According to r²SCAN+rVV10, with faces that a learned potential relaxed and DFT didn't, Sb3Te2S2 (space group C2/m, #12) has a formation energy of a 5 nm nanoparticle from MLIP-relaxed slabs (no DFT relaxation) of -0.033 eV/atom.